Simulation summary

Within DD-RSH-CAM, K2LaTh5O11N (P21/m) is found to have a theoretical band gap energy E_g from DD-RSH-CAM of 4.97 eV.